## YNiZn$_{4}$ (space group Pmma, No. 51)
r2SCAN results
interband ε2 (0.5 eV): 96
interband ε2 (0.75 eV): 55
interband ε2 (1 eV): 39
interband ε2 (1.25 eV): 26
interband ε2 (1.5 eV): 18
interband ε2 (2 eV): 16

## Ca$_{2}$PtSnO$_{6}$ (space group P2$_{1}$/c, No. 14), antisite platinum on the tin sublattice
r2SCAN with HSE06 band edges results
emission width at 300 K (hole capture at charge -1): 0.37 eV

## Sc5Sb4Se (space group Immm)
r2SCAN results
absorption of a small sphere in water (400 to 700 nm): 13 μm²/μm³
absorption of a small sphere in water (700 to 1350 nm): 5.8 μm²/μm³

## MgPt (space group P4/mmm)
r2SCAN results
volume: 15.5 Å³/atom

## strontium yttrate (space group Fd-3m, No. 227), absolute temperature 600 K
r2SCAN results
frequency below which heat is carried in 100 nm grains (50%): 72 cm-1
frequency below which heat is carried in 100 nm grains (90%): 182 cm-1

## Sb$_{2}$F$_{7}$ (space group P2$_{1}$/m, No. 11), hole carriers
r2SCAN + SOC results
Seebeck coefficient at 600 K (doping 1e+18 per cm³): 713 μV/K
Seebeck coefficient at 600 K (doping 1e+19 per cm³): 515 μV/K
Seebeck coefficient at 600 K (doping 1e+20 per cm³): 319 μV/K
Seebeck coefficient at 600 K (doping 1e+21 per cm³): 143 μV/K

## Fd-3m LuIr2(100) on Pmc21 AlInN2(010) [wurtzite (10-10)]
r2SCAN+rVV10 results
remark: this method failed a lab check: work of separation
work of separation: 3.37 J/m²

## CuIn$_{5}$S$_{8}$ (space group C2, No. 5)
r2SCAN results
mean phonon frequency (Cu): 106 cm-1
mean phonon frequency (In): 123 cm-1
mean phonon frequency (S): 245 cm-1

## Ni$_{7}$GeO$_{12}$ (space group C2, No. 5)
r2SCAN+U results
volume: 10.0 Å³/atom

## La7Rh3 (space group P63mc)
r2SCAN results
plasma frequency: 1.89 eV
rms Fermi velocity: 1.99 ×10⁵ m/s
resistivity times mean free path: 29.7 ×10⁻¹⁶ Ω m²
lowest plasma frequency: 1.72 eV
highest plasma frequency: 2.19 eV
resistivity times mean free path along best axis: 22.2 ×10⁻¹⁶ Ω m²

## SrAc$_{2}$S$_{4}$ (space group I-42d, No. 122)
r2SCAN+rVV10 results
formation energy: -2.56 eV/atom

## CuPdO$_{2}$ (space group I4$_{1}$22, No. 98)
r2SCAN+U results
bulk modulus: 173 GPa